Simulation summary

Calculations on NaInGe2Cl8 (P-1) with r²SCAN+rVV10 yield a volume of the unit cell (Z = 1) of 315.0 Å³.

With MACE-MPA-0+D3(BJ) (machine-learned potential), we obtain for ordered InSe0.25S0.75 (#160) a volume of the unit cell (hexagonal axes) of 669.0 Å³ and a number of atoms in the cell of 24.

Calculations on MgScGaC2 (magnesium scandium gallium carbide) (#115) with SevenNet-0 (machine-learned potential) yield a volume of the unit cell of 74.41 Å³ and a number of formula units Z of 1.

Calculations on KYBe4N4 (potassium yttrium beryllium nitride) (#140) with r²SCAN+rVV10 yield a volume of the unit cell (40 atoms) of 468.8 Å³.